Computed values

Calculations on InCs3F6 (space group Fm-3m) with SCAN+rVV10 yield a unit cell volume (Z = 4) of 895.8 Å³.
With PET-OMat-S (machine-learned potential), we obtain for Al4MgRh5 (space group P4/mmm) a unit cell volume (Z = 1) of 138.1 Å³.
Calculations on NiLa2Si3 (space group Pmm2) with GGA-PBEsol yield a unit cell volume (Z = 1) of 122.0 Å³ and a volume per atom of 20.34 Å³.
With r²SCAN, we obtain for In2GaScS6 (space group Pm) a unit cell volume of 245.8 Å³, a number of formula units Z of 1 and a volume per atom of 24.58 Å³.
With mBEEF, we obtain for Sr2RuH6 (space group Fm-3m) a unit cell volume of 449.0 Å³ and a number of atoms in the cell of 36.
Calculations on Pt3Ca5 (space group P6_3/mcm) with r²SCAN yield a unit cell volume of 398.9 Å³ and a number of atoms in the cell of 16.
With rev-vdW-DF2, we obtain for Cs2GeAs2 (space group Ibam) a unit cell volume (Z = 4) of 732.8 Å³.
With r²SCAN, we obtain for CaSrNBr (space group R3m) a unit cell volume (hexagonal axes) of 269.6 Å³ and a number of formula units Z of 3.
Calculations on Sc3CrO6 (space group R-3) with revPBE+D3 yield a unit cell volume (hexagonal axes, Z = 6) of 679.8 Å³.
Calculations on RhSbS3 (space group R-3) with vdW-DF3-opt2 yield a unit cell volume (hexagonal axes, Z = 6) of 638.4 Å³.
Calculations on Mg6As2O11 (space group P-1) with GGA-PBE yield a unit cell volume (19 atoms) of 210.7 Å³.
With r²SCAN, we obtain for Bi2AuNi (space group P-3m1) a unit cell volume of 89.84 Å³, a number of atoms in the cell of 4 and a volume per atom of 22.46 Å³.